Pd2LaAsP [P4/nmm] by DFT (r2SCAN) => reflectance (450 nm) 45 %, reflectance (550 nm) 44 %, reflectance (633 nm) 40 %, reflectance (650 nm) 41 %
SnZn2SiN4 [Pmn21] by r2SCAN with HSE06 band edges => p type limit above valence band 0.79 eV, n type limit below conduction band 0.17 eV
K6Si2O7 [P21/c], holes by HSE06 with spin–orbit coupling (remark: The holes are so heavy that they may hop rather than move in bands, which the calculation assumes) => Seebeck coefficient at 600 K (doping 1e+18 per cm³) 799 μV/K, Seebeck coefficient at 600 K (doping 1e+19 per cm³) 600 μV/K, Seebeck coefficient at 600 K (doping 1e+20 per cm³) 402 μV/K, Seebeck coefficient at 600 K (doping 1e+21 per cm³) 201 μV/K
1T-chromium ditelluride by r2SCAN+D3 => exfoliation energy 32.0 meV/Å², exfoliation energy without the dispersion term 10.93 meV/Å²
CaTa2O11P2 [C2/c], electrons by HSE06 with spin–orbit coupling => Seebeck coefficient at 600 K (doping 1e+18 per cm³) -736 μV/K, Seebeck coefficient at 600 K (doping 1e+19 per cm³) -537 μV/K, Seebeck coefficient at 600 K (doping 1e+20 per cm³) -339 μV/K, Seebeck coefficient at 600 K (doping 1e+21 per cm³) -144 μV/K
CsHg3Cd3GeAs3Se12 [R3], temperature: 300 by Boltzmann equation in r2SCAN+rVV10 => mean lattice thermal conductivity at 300 K by the Boltzmann equation in r2SCAN 0.52 W/(m K), lattice thermal conductivity in its worst direction at 300 K by the Boltzmann equation in r2SCAN 0.50 W/(m K), ratio of the best direction's lattice thermal conductivity to the worst's at 300 K by the Boltzmann equation in r2SCAN 1.11, mean width of the phonons, as a share of their frequency, in r2SCAN with dispersion forces at 300 K 2.7 %, share of the lattice thermal conductivity that is tunnelling between modes in r2SCAN with dispersion forces at 300 K 21 %
Ag4Mg8Y [I4/mmm] by DFT (r2SCAN) => states at the Fermi level per eV per atom of its element (Y 4d) 1.84, states at the Fermi level per eV per atom of its element (Ag 4d) 0.041
Y3Ag2Al3 [Cmcm], (100) surface, ending in Y3Ag2Al3 over Y3Ag2Al3 by DFT (r2SCAN) => tensile surface stress averaged over directions 1.2 N/m